First-principles data

compound; space group; method; result; lab value
MoCoNi2; I-4m2; r²SCAN; "mean field temperature 135 K; Curie Weiss temperature -197 K; magnon bandwidth 151 meV"; -
monoclinic Ca5MnP4; Cm, no. 8; r²SCAN; "mean field temperature 313 K; Curie Weiss temperature -310 K; magnon bandwidth 34 meV; fastest magnon speed 21 km/s"; -
monoclinic Ni(C2H8N2)(C2O4); C2/m, no. 12; r2SCAN+rVV10; "mean field temperature 66 K; Curie Weiss temperature -67 K; magnon bandwidth 17 meV; fastest magnon speed 13 km/s"; -
triclinic C8H22MnSi2; P-1, no. 2; r²SCAN; "mean field temperature 916 K; Curie Weiss temperature -906 K; magnon bandwidth 100 meV; fastest magnon speed 42 km/s; slowest magnon speed 0.10 km/s"; -
monoclinic RbAcCuO3; C2/m, no. 12; r²SCAN; "mean field temperature 433 K; Curie Weiss temperature -324 K; magnon bandwidth 455 meV; fastest magnon speed 280 km/s"; -
orthorhombic Zr2Cr3Ru; Cmcm, no. 63; r²SCAN; "mean field temperature 1820 K; Curie Weiss temperature -1480 K; magnon bandwidth 627 meV"; -
inverse weberite ZnFeF5·2H2O; -; r2SCAN+U; "mean field temperature 168 K; Curie Weiss temperature -172 K; magnon bandwidth 17 meV; fastest magnon speed 9.7 km/s; slowest magnon speed 1.4 km/s"; ZnFeF5(H2O)2 (phase not stated): Curie-Weiss temperature = -182 K (powder, Curie-Weiss fit 200-300 K, magnetic susceptibility)
orthorhombic VBi; Pmma, no. 51; r²SCAN; "mean field temperature 773 K; Curie Weiss temperature -1300 K; magnon bandwidth 519 meV"; -
Sr3Fe2SnO9; P-3m1; r²SCAN; "mean field temperature 776 K; Curie Weiss temperature 776 K; magnon bandwidth 209 meV"; -
tetragonal CaFe2AsP; I4mm, no. 107; r²SCAN; "mean field temperature 523 K; Curie Weiss temperature -1120 K; magnon bandwidth 415 meV; fastest magnon speed 110 km/s; slowest magnon speed 52 km/s"; -
K2MnI2Cl2; C2/m; r2SCAN+U+rVV10; "mean field temperature 7.6 K; Curie Weiss temperature -12 K"; -
tetragonal Sc3Si2; P4/mbm, no. 127; r²SCAN; "mean field temperature 54 K; Curie Weiss temperature 52 K; magnon bandwidth 211 meV"; -
Li2CoSi2O6; Fdd2; r2SCAN+U; "mean field temperature 6.1 K; Curie Weiss temperature -6.0 K"; -
monoclinic Hf2TiTe4; C2/m, no. 12; r²SCAN; "mean field temperature 215 K; magnon bandwidth 117 meV"; -
hexagonal NiCu; P-6m2, no. 187; r²SCAN; "mean field temperature 202 K; magnon bandwidth 408 meV"; -
monoclinic Sr2BiPtO6; C2/m, no. 12; r²SCAN; "mean field temperature 95 K; Curie Weiss temperature -97 K; magnon bandwidth 50 meV; fastest magnon speed 41 km/s"; -